Li10CuAgO8 (space group C2/m) was studied in HSE06 hybrid DFT, where its unit-cell volume (Z = 2) equals 389.5 Å³ and its volume per atom equals 9.738 Å³.
CsAlH2 (space group Cmcm, orthorhombic) was studied in r2SCAN meta-GGA, where its unit cell volume equals 382.1 Å³ and its number of formula units Z equals 4.